Simulation summary

1. Mo₂YSbO₉ in C2/c, No. 15: r²SCAN elastic stiffness C44 34.2 GPa, elastic stiffness C55 28.6 GPa, elastic stiffness C66 30.9 GPa, elastic stiffness C15 -4.1 GPa, elastic stiffness C25 -1.3 GPa, elastic stiffness C35 -4.0 GPa
2. PdK₄As₂S₈ in P1̄, No. 2: r2SCAN+rVV10 elastic stiffness C11 38.2 GPa, elastic stiffness C12 9.8 GPa, elastic stiffness C13 7.3 GPa, elastic stiffness C22 32.5 GPa, elastic stiffness C23 15.4 GPa, elastic stiffness C33 39.0 GPa
3. Fe3Rh2Ir3 in Pmmm: r²SCAN elastic stiffness C11 356 GPa, elastic stiffness C12 186 GPa, elastic stiffness C13 206 GPa, elastic stiffness C22 370 GPa, elastic stiffness C23 207 GPa, elastic stiffness C33 377 GPa
4. InZn₃Ba₂Ge₄ in P4̄m2, No. 115: r²SCAN elastic stiffness C11 90.9 GPa, elastic stiffness C12 50.0 GPa, elastic stiffness C13 32.8 GPa, elastic stiffness C33 105 GPa, elastic stiffness C44 44.8 GPa, elastic stiffness C66 34.2 GPa
5. Lu2(CN2)3 in R32: r²SCAN elastic stiffness C11 91.7 GPa, elastic stiffness C12 56.5 GPa, elastic stiffness C13 85.9 GPa, elastic stiffness C33 309 GPa, elastic stiffness C44 28.8 GPa, elastic stiffness C14 -1.5 GPa
6. W₃Bi₁₇O₃₄ in P1, No. 1: r2SCAN+U elastic stiffness C45 1.5 GPa, elastic stiffness C46 -1.6 GPa, elastic stiffness C56 2.3 GPa
7. ordered ScHf₀.₅Zr₀.₅P₂ in P2/m, No. 10: r²SCAN elastic stiffness C46 29.9 GPa
8. Na2Ca2(CO3)3 in Amm2: r²SCAN elastic stiffness C11 158 GPa, elastic stiffness C12 36.5 GPa, elastic stiffness C13 40.6 GPa, elastic stiffness C22 144 GPa, elastic stiffness C23 42.1 GPa, elastic stiffness C33 89.3 GPa
9. ordered Hf₂.₅Zr₀.₅C₂ in C2/m, No. 12: r²SCAN elastic stiffness C46 13.4 GPa
10. CuIn5Te8 in C2: r2SCAN+rVV10 elastic stiffness C46 0.0 GPa
11. PdBiO₃ in P2₁/m, No. 11: r²SCAN elastic stiffness C44 67.5 GPa, elastic stiffness C55 40.8 GPa, elastic stiffness C66 49.0 GPa, elastic stiffness C15 23.5 GPa, elastic stiffness C25 -5.3 GPa, elastic stiffness C35 23.7 GPa
12. Ni2MnSnO6 in R3: r2SCAN+U and HSE06 elastic stiffness C15 2.5 GPa
13. Co₅Ti₆ in Cmmm, No. 65: r²SCAN elastic stiffness C44 53.9 GPa, elastic stiffness C55 61.4 GPa, elastic stiffness C66 90.2 GPa
14. AuBa₅P in P2₁/m, No. 11: r2SCAN+rVV10 elastic stiffness C46 -1.3 GPa
15. BaIn2GaGe in Imm2: r²SCAN elastic stiffness C44 28.0 GPa, elastic stiffness C55 35.1 GPa, elastic stiffness C66 22.3 GPa
16. Na5Cr3F14 in P21/c: r2SCAN+U elastic stiffness C11 94.4 GPa, elastic stiffness C12 11.9 GPa, elastic stiffness C13 32.5 GPa, elastic stiffness C22 102 GPa, elastic stiffness C23 34.5 GPa, elastic stiffness C33 74.4 GPa